First-principles data

Formula & Space group & Method & Result \\
\hline
perovskite LaLuO3 & - & DFT-PBE & unit-cell volume 293.9 Å³; number of atoms in the cell 20 \\
MgV6Cu7 & C2/m & DFT-r2SCAN & cell volume V (56 atoms) 725.2 Å³ \\
face-centered tetragonal In & - & PET-OMat-S (machine-learned potential) & cell volume V (2 atoms) 55.02 Å³ \\
SrCu2Sb2 & #164 & DFT-r2SCAN & cell volume (Z = 1) 123.6 Å³ \\
CoPtNi2Si5 & #156 & r2SCAN+rVV10 & volume of the conventional unit cell (9 atoms) 118.9 Å³ \\
KSnCl3 & #162 & r2SCAN+rVV10 & unit cell volume 342.7 Å³; number of atoms in the cell 10; volume per atom 34.27 Å³ \\
Ni2CuGa & #123 & DFT-HSE06 & cell volume V 45.87 Å³; number of formula units Z 1 \\
HfNb2 & #139 & DFT-r2SCAN & cell volume (6 atoms) 116.5 Å³ \\